Computed values

formula	symmetry	method	result
SrAg2SnS3Se	P1	r2SCAN	cell volume (8 atoms) 198.7 Å³; volume per atom 24.84 Å³
rhombohedral In1 La2 Y2	#166	r2SCAN	cell volume (hexagonal axes) 501.1 Å³; number of formula units Z 3
orthorhombic B2 Ru1	#59	r2SCAN	cell volume (6 atoms) 53.76 Å³
MgZn2SSe2	P3m1	PBEsol	cell volume 108.5 Å³; number of formula units Z 1
In2CS	R3m	PBE	cell volume (hexagonal axes) 256.8 Å³; number of atoms in the cell 12; volume per atom 21.40 Å³
rock-salt SnSe	Fm-3m	r²SCAN+rVV10	cell volume 214.1 Å³; number of formula units Z 4
monoclinic C3 Lu4 N1 Y4	#12	r2SCAN	cell volume 509.0 Å³; number of atoms in the cell 24
orthorhombic Be2 Ge2 Zr3	#71	r2SCAN	cell volume 229.5 Å³; number of formula units Z 2
PtCuAl	Ama2	r²SCAN+SOC	cell volume 162.4 Å³; number of formula units Z 4
tetragonal Al2 Cu1 Ni1	#123	r2SCAN	cell volume 49.12 Å³; number of atoms in the cell 4; volume per atom 12.28 Å³
Sn2HfGeP4	Cm	r2SCAN	cell volume 422.1 Å³; number of atoms in the cell 16
monoclinic Ag2 Ba3 S4	#12	r²SCAN+rVV10	cell volume (Z = 2) 471.8 Å³